Simulation summary

Task: estimate the DFT-LDA result for the (11-20) surface of Tl2GeF6 in P-3m1 (11.6 Å film).
Answer: computed bandgap energy 4.7 eV

Q: What does HSE06 hybrid DFT give for the N_O–Li_Ga complex in beta-gallium oxide in C2/m, No. 12 (remark: Li_Ga–N_O(+5) has rearranged away from the named sites; the host may rearrange around Li_Ga–N_O(+5); Li_Ga–N_O(+5) may not be converged)?
A: The (5+/3+) level relative to the valence band maximum is 0.77 eV and the (5+/3+) level's depth below the conduction band minimum is 3.41 eV.

Task: estimate the r2SCAN+U result for Cs2NaMnF6 in I4/mmm.
Answer: computed lowest direct bandgap 1.80 eV

Q: What does HSE06 hybrid DFT give for Bi3Ag4SbO4S4 in I4mm, No. 107?
A: The computed bandgap energy is 1.3 eV.

Task: estimate the r2SCAN+U result for Mn2HPO3F2 in Pnma, No. 62.
Answer: mh* (∥ c) 14 m₀, hole eff. mass (b direction) 25 m₀ and effective hole mass parallel to a 34 m₀

Q: What does r2SCAN+U shifted to the HSE06 gap give for CsRbFeF6 in I-4m2?
A: The computed onset energy in excess of the band gap Eg is 0.18 eV, the photon energy hν at the 10 per micron onset of direct absorption is 4.01 eV, the direct optical absorption coefficient α at λ = 589 nm is 0.12 per μm and the ideal solar conversion efficiency of a 0.5 micron thick PV cell without phonon-assisted absorption is 6.1 %.

Q: What does r2SCAN+U give for MoNa2CsF6 in P21/c, No. 14?
A: The energy above the convex hull is 59 meV per atom and the density is 3.81 g/cc.

Q: What does r2SCAN shifted to the HSE06 gap give for YK3Sb2O6 in P-3m1, No. 164?
A: The photon energy hν at the 1 per micron onset of direct absorption is 4.32 eV, the computed onset energy in excess of the band gap Eg is 0.45 eV, the photon energy hν at the 10 per micron onset of direct absorption is 4.46 eV, the direct optical absorption coefficient α at λ = 589 nm is 0.00 per μm and the ideal solar conversion efficiency of a 0.5 micron thick PV cell without phonon-assisted absorption is 0.0 %.

Task: estimate the r2SCAN meta-GGA result for TaCdSbO6 in P-31c, No. 163.
Answer: number of electrons in occupied 5p states per Sb atom 1.0, DOS-weighted average of E − E_VBM over occupied Sb 5p states -4.34 eV, number of electrons in occupied 2p states per O atom 5.0 and DOS-weighted average of E − E_VBM over occupied O 2p states -2.14 eV

Task: estimate the r2SCAN+rVV10 result for Hg3PuTe2F6 in C2/m.
Answer: electron DOS mass mde 15 m₀, Nc at 300 K 1.4e+21 cm⁻³, CB1–CB2 separation within the CBM spin channel 0.16 eV, energy offset to the CBM of the other spin channel 0.72 eV, hole effective mass mh* 0.89 m₀ and hole density-of-states effective mass 2.0 m₀

Q: What does r2SCAN meta-GGA give for Al3Ni2Th in P6/mmm, No. 191?
A: The plasma energy ħω_p is 4.78 eV, the root mean square (RMS) electron velocity on the Fermi surface is 5.87 ×10⁵ m/s, the figure of merit ρ0λ is 13.1 ×10⁻¹⁶ Ω m², the minimum plasma frequency is 4.28 eV, the maximum plasma frequency is 5.01 eV and the resistivity × MFP along the best axis is 11.6 ×10⁻¹⁶ Ω m².

Task: estimate the r2SCAN+DMFT at 600 K with a fixed double counting result for perovskite AlTi3C.
Answer: magnetic-ion contribution to the states at the poorer edge of the DMFT gap (0 if there is no gap or a wide band sets it) 0.00 %